r²SCAN with HSE06 band edges predicts that In on the P site (In(P)) in Ca₃InP₃ in Pnma (Wyckoff 4c, x = 0.05, y = 0.25, z = 0.37) has a trap level E_t − E_v (1+/2+) of 0.06 eV, a trap depth E_c − E_t (1+/2+) of 1.62 eV, a trap level E_t − E_v (0/1+) of 0.35 eV, a trap depth E_c − E_t (0/1+) of 1.32 eV, a trap level E_t − E_v (1-/0) of 0.66 eV and a trap depth E_c − E_t (1-/0) of 1.01 eV.
DFT (r2SCAN) gives Sc5Pt3 in P63/mcm a Fermi-level DOS including spin-orbit effects of 0.90 per eV per atom and a SOC-corrected cohesive energy of 5.52 eV atom⁻¹.
DFT (LDA) gives HfAuAgZn in Imm2 a near-Fermi-level density of states (DOS, window half-width ≈ 0.4 eV) of 0.389 states/eV per atom.
DFT-PBEsol gives Ni₃H₂Se in I4/mmm a modulus of elasticity in shear of 37 GPa and a Young's modulus E of 93 GPa.
DFT (r2SCAN) gives TlCoUS₃ in Cmcm a volume per atom of 24.0 Å3/atom.
BEEF-vdW gives AgCu₂I₄ in P4̄2m (external pressure of 1 GPa) a near-Fermi-level density of states (DOS, window half-width ≈ 0.2 eV) of 0.848 states/eV per atom.
DFT (r2SCAN) gives Hf2Ni3Si4 in Cmce a mass density of 8.98 g/cm3, an energy relative to the most stable decomposition products of -4 meV/atom, an energy of cohesion of 5.80 eV atom⁻¹ and a total DOS at the Fermi energy of 0.33 per eV per atom.
DFT (r2SCAN) predicts that TiSn₉O₂₀ in C2/m (at 600 kelvin) has a frequency ω at which the normalized cumulative κ_L of 100 nm grains reaches 50% of 105 cm^-1 and a frequency ω at which the normalized cumulative κ_L of 100 nm grains reaches 90% of 244 cm^-1.